DFT results

According to DFT (PBEsol), Fe3Pb2 (R-3m, rhombohedral) has a volume of the conventional unit cell (hexagonal axes, Z = 6) of 502.4 Å³ and a volume per atom of 16.75 Å³.
According to r2SCAN meta-GGA, PtPdV6Ge4 (Pm, monoclinic) has a volume of the conventional unit cell of 168.8 Å³ and a number of atoms in the cell of 12.
At the MACE-MPA-0+D3(BJ) (machine-learned potential) level, Si3Ge3N8 (Pm, monoclinic) shows a cell volume of 159.7 Å³, a number of formula units Z of 1 and a volume per atom of 11.40 Å³.
According to rVV10, TiSeTe (P-3m1) has a volume of the conventional unit cell of 153.5 Å³ and a number of formula units Z of 2.
At the HSE06 hybrid DFT level, Cs4Cu4TeSe3 (Cm, monoclinic) shows a volume of the conventional unit cell (24 atoms) of 945.5 Å³ and a volume per atom of 39.40 Å³.
According to r2SCAN meta-GGA, Ba2CuSi3 (Fddd, orthorhombic) has a unit cell volume (96 atoms) of 2422 Å³.
According to PET-OMat-S (machine-learned potential), PbCO3 (Pmmn, orthorhombic) has a cell volume (10 atoms) of 133.8 Å³.
At the HSE06+D3(BJ) level, In2Al2Se3Te (Pm, monoclinic) shows a volume of the conventional unit cell (8 atoms) of 216.5 Å³.
According to r²SCAN+rVV10, Cs2RbInI4 (P2/m) has a unit-cell volume (8 atoms) of 402.8 Å³ and a volume per atom of 50.36 Å³.
At the r2SCAN meta-GGA level, Mn6IrGe (Fm-3m, cubic) shows a unit cell volume (Z = 4) of 453.1 Å³ and a volume per atom of 14.16 Å³.
According to DFT (PBEsol), Mn2Fe3Pd2 (I4mm, tetragonal) has a unit cell volume (14 atoms) of 169.1 Å³ and a volume per atom of 12.08 Å³.
According to r2SCAN meta-GGA, Nb11W5 (Pm-3m) has a cell volume (Z = 1) of 275.5 Å³ and a volume per atom of 17.22 Å³.
According to HSE06 hybrid DFT, Zn2ScSbO6 (R3, rhombohedral) has a cell volume (hexagonal axes, 30 atoms) of 332.4 Å³.
At the DFT (PBEsol) level, FeNiF4 (Cmmm) shows a cell volume V of 137.4 Å³ and a number of formula units Z of 2.
According to DFT (PBEsol), Rb2K3AuO2Te (Pmm2, orthorhombic) has a volume of the conventional unit cell of 276.4 Å³ and a number of atoms in the cell of 9.
According to r2SCAN meta-GGA, Y2Rh2Al (Immm) has a unit cell volume of 200.8 Å³, a number of formula units Z of 2 and a volume per atom of 20.08 Å³.
According to DFT-LDA, BaInO3 (Pm-3m) has a unit cell volume of 71.54 Å³, a number of atoms in the cell of 5 and a volume per atom of 14.31 Å³.
According to r2SCAN meta-GGA, Hf4Zr6Co9AuSn2Bi8 (P-4, tetragonal) has a cell volume V (30 atoms) of 595.8 Å³.
According to DFT (PBEsol), V3Pd6ZnCd2 (Cmmm) has a volume of the unit cell (24 atoms) of 350.6 Å³.
At the r²SCANh level, ilmenite-type MgSnO3 (R-3) shows a unit cell volume (hexagonal axes) of 335.4 Å³, a number of formula units Z of 6 and a volume per atom of 11.18 Å³.
At the r²SCAN+rVV10 level, Cr2CuAs2 (P-6m2) shows a volume of the conventional unit cell (Z = 1) of 81.90 Å³.
At the r2SCAN meta-GGA level, MoB (P-6m2) shows a volume of the unit cell (Z = 1) of 22.70 Å³.
According to PET-OMAD-S (machine-learned potential), InBNP (R3m, rhombohedral) has a unit cell volume (hexagonal axes) of 164.8 Å³ and a number of atoms in the cell of 12.
According to MACE-MPA-0 (machine-learned potential), stannite Cu2CdSnSe4 (I-42m, tetragonal) has a unit cell volume (16 atoms) of 406.0 Å³.
At the r²SCAN+D3(BJ) level, Hf2TaTe6 (C2/m, monoclinic) shows a volume of the conventional unit cell (18 atoms) of 539.4 Å³.
According to SevenNet-0 (machine-learned potential), LaCoIrGe2 (I-4m2, tetragonal) has a volume of the unit cell (10 atoms) of 184.6 Å³ and a volume per atom of 18.46 Å³.
At the r²SCAN+rVV10 level, Ta3SBr4Cl3 (P3m1, trigonal) shows a conventional cell volume (Z = 1) of 261.7 Å³ and a volume per atom of 23.79 Å³.
According to SCAN, BaTaO3 (Pm-3m, cubic) has a unit-cell volume (Z = 1) of 68.59 Å³ and a volume per atom of 13.72 Å³.
At the HISS level, MnGa3 (Fmmm) shows a volume of the unit cell (16 atoms) of 268.7 Å³ and a volume per atom of 16.79 Å³.
At the r²SCANh level, Ba2SrRuH6O (P4/mbm) shows a unit cell volume (22 atoms) of 306.5 Å³.
At the HSE06 hybrid DFT level, ZrGeO4 (I-4m2, tetragonal) shows a cell volume V (12 atoms) of 147.8 Å³ and a volume per atom of 12.31 Å³.
At the r2SCAN meta-GGA level, CuI2Br (P21/m, monoclinic) shows a unit cell volume (Z = 2) of 261.6 Å³.